{"formula": "monoclinic MgAlBO₄", "sg": "P2₁/m, monoclinic", "xc": "r2SCAN meta-GGA", "unit-cell volume (56 atoms) [Å³]": 480.5}
{"formula": "cubic Mn₂CoGa", "sg": "F4̄3m, cubic", "xc": "DFT-LDA", "remark": "doubtful", "conventional cell volume (Z = 4) [Å³]": 174.1, "volume per atom [Å³]": 10.88}